DFT results

PET-OMat-S (machine-learned potential) gives ordered Hf0.5Ti0.5Si2 in Amm2, no. 38 a unit cell volume (12 atoms) of 184.8 Å³. DFT (PBEsol) gives calcium cyanamide in R-3m, no. 166 a unit-cell volume (hexagonal axes, 12 atoms) of 171.7 Å³. DFT (PBEsol) predicts that WTaSi4 in Cmmm, no. 65 has a cell volume V of 167.0 Å³, a number of atoms in the cell of 12 and a volume per atom of 13.91 Å³. HSE06 hybrid DFT predicts that Al9Cu2Sr in P6/mmm, no. 191 has a cell volume (12 atoms) of 220.9 Å³. DFT (PBEsol) predicts that GaZnSc2 in Fm-3m, no. 225 has a unit cell volume of 287.8 Å³, a number of formula units Z of 4 and a volume per atom of 17.99 Å³. DFT (PBEsol) gives CdTiBi2 in R-3m a cell volume (hexagonal axes, Z = 3) of 301.6 Å³. r2SCAN meta-GGA predicts that CdZn2O3 in P3m1 has a unit cell volume (12 atoms) of 159.5 Å³. DFT (PBEsol) predicts that ordered Cd0.5Zn0.5S in P-4m2, no. 115 has a volume of the unit cell of 87.23 Å³, a number of atoms in the cell of 4 and a volume per atom of 21.81 Å³. MACE-MPA-0 (machine-learned potential) predicts that L12 PtAu3 in Pm-3m has a unit cell volume (4 atoms) of 69.66 Å³. LAK gives half-Heusler ZnNaAs a unit cell volume of 251.6 Å³ and a number of atoms in the cell of 12. DFT (PBE) predicts that Tl2BrCl in P4/mmm has a unit cell volume (4 atoms) of 127.6 Å³. HSE06+D3 gives hcp holmium in P63/mmc, no. 194 a unit cell volume of 60.46 Å³ and a number of atoms in the cell of 2. r2SCAN meta-GGA predicts that Ti6C5O in C2/m, no. 12 has a unit-cell volume (24 atoms) of 241.4 Å³. PET-OMat-S (machine-learned potential) gives GeSc2SeTe3 in Imm2, no. 44 a unit cell volume of 394.9 Å³ and a number of formula units Z of 2. r2SCAN meta-GGA gives ordered W0.6Mo0.4 in C2/m, no. 12 a unit cell volume (10 atoms) of 158.6 Å³ and a volume per atom of 15.86 Å³. r2SCAN meta-GGA gives ScSeO3Br in Pnma, no. 62 a unit cell volume of 409.0 Å³, a number of atoms in the cell of 24 and a volume per atom of 17.04 Å³. HSE06 hybrid DFT predicts that Cu2Ga2Se3Te in C2 has a unit cell volume of 375.6 Å³, a number of atoms in the cell of 16 and a volume per atom of 23.47 Å³. r2SCAN+rVV10 predicts that Tl2ZnSe4 in I-42m, no. 121 has a unit cell volume (14 atoms) of 390.5 Å³ and a volume per atom of 27.89 Å³. r2SCANh gives EuO in Fm-3m a unit-cell volume (8 atoms) of 131.1 Å³. r2SCAN meta-GGA predicts that AlInO3 in R-3c, no. 167 has a unit cell volume (hexagonal axes) of 297.4 Å³ and a number of formula units Z of 6. vdW-DF-cx predicts that SnCoBa2 in R3m, no. 160 (remark: doubtful) has a cell volume V (hexagonal axes, 12 atoms) of 427.7 Å³. EAM (force field) gives Al3PtTi2 in Cmmm, no. 65 (remark: doubtful: it relaxed to a cell whose proportions differ from the given one's by over 8%) a unit cell volume (12 atoms) of 197.8 Å³. AM05 gives Sn2Ag3Pd3 in P-6m2, no. 187 a unit-cell volume (8 atoms) of 133.4 Å³. DFT-LDA gives NiMn in R-3m, no. 166 (remark: doubtful) a cell volume (hexagonal axes) of 59.90 Å³, a number of formula units Z of 3 and a volume per atom of 9.983 Å³. PET-OMAD-S (machine-learned potential) predicts that Pb3S2Se in I4/mmm, no. 139 has a unit cell volume of 319.8 Å³ and a number of formula units Z of 2. r2SCAN meta-GGA gives In3Ru2Sc3 in P-62m, no. 189 a unit cell volume (Z = 1) of 157.6 Å³. r2SCAN meta-GGA gives Na3PaNb2N6 in C2/m a unit-cell volume (24 atoms) of 313.9 Å³. DFT (PBEsol) gives Rh2O3 in R-3c a conventional cell volume (hexagonal axes, Z = 6) of 312.3 Å³. r2SCAN meta-GGA predicts that Cu3H2 in R-3c has a unit-cell volume (hexagonal axes, Z = 6) of 238.5 Å³. r2SCAN+U predicts that GdV2O4 in C2 has a cell volume V (Z = 4) of 322.3 Å³. PET-OMat-S (machine-learned potential) predicts that Zn4Ag2Rh in I4/mmm, no. 139 has a volume of the conventional unit cell of 232.9 Å³, a number of formula units Z of 2 and a volume per atom of 16.64 Å³. r2SCAN meta-GGA gives BaSrSbI in R3m a unit-cell volume (hexagonal axes, Z = 3) of 519.8 Å³ and a volume per atom of 43.32 Å³.